DFT results

Formula & Functional & Remark & Calculated E$_{g}$ (nonpolar reference) [eV] \\
\hline
monoclinic praseodymium titanate & r2SCAN & 4f levels left out & 3.40 \\